Computed values

With r²SCAN with HSE06 band edges, we obtain for lanthanum incorporated on the calcium sublattice in rhombohedral Sr6CaZr(BO3)6 [R-3] (remark: further charges may be stable) a zero-phonon line for hole capture in charge state 0 of 4.48 eV, a reorganisation energy λ for hole capture by a centre of charge 0 of 1.24 eV, an average vibrational quantum for hole capture by a center of charge 0 of 80 meV, a lower-bound estimate of the Huang–Rhys parameter S for hole trapping in charge state 0 of 15.5, a classical energy barrier for hole capture by multiphonon emission at charge 0 of 2.11 eV and an emission maximum assuming radiative hole capture by a center of charge 0 of 3.24 eV.
Calculations on a vacancy on the silicon sublattice in orthorhombic Ba4MgSi2N6 [Fddd] with r²SCAN with HSE06 band edges yield a zero-phonon line for hole capture in charge state +1 of 1.71 eV, a reorganisation energy λ for hole capture by a centre of charge +1 of 0.95 eV, an emission maximum assuming radiative hole capture by a center of charge +1 of 0.76 eV and an emission bandwidth at room temperature for hole capture by a center of charge +1 of 0.62 eV.